First-principles data

Calculations on HgVTeO6 in C2/c with DFT-r2SCAN yield a T_N of 15 K, a magnetic ordering temperature in the mean-field approximation of 25 K, a Weiss temperature of -22 K, a magnon bandwidth of 14 meV, a maximum magnon propagation speed of 8.5 km/s and a minimum magnon velocity v_min of 2.0 km/s.

Calculations on NaGdCl4 in P-1 with r2SCAN+rVV10 yield a T_N of 0.66 K, a magnetic ordering temperature in the mean-field approximation of 2.4 K, a Weiss temperature of -0.58 K, a magnon bandwidth of 0.23 meV and a maximum magnon propagation speed of 0.067 km/s.

Experimentally, Fe(SO4)(OH) (phase not stated) has a Néel temperature of 111 K (Mössbauer spectroscopy). With r2SCAN+U, we obtain for tavorite-type iron(III) hydroxide sulfate a T_N of 128 K, a magnetic ordering temperature in the mean-field approximation of 296 K, a Weiss temperature of -323 K, a magnon bandwidth of 31 meV, a maximum magnon propagation speed of 16 km/s and a minimum magnon velocity v_min of 1.9 km/s.

With DFT-r2SCAN, we obtain for La2ScIn2 in P4/mbm a T_N of 27 K, a magnetic ordering temperature in the mean-field approximation of 42 K, a Weiss temperature of 26 K and a magnon bandwidth of 54 meV.

With DFT-r2SCAN, we obtain for Zr6FeCo in Amm2 a T_N of 329 K, a magnetic ordering temperature in the mean-field approximation of 433 K, a magnon bandwidth of 339 meV, a maximum magnon propagation speed of 68 km/s and a minimum magnon velocity v_min of 35 km/s.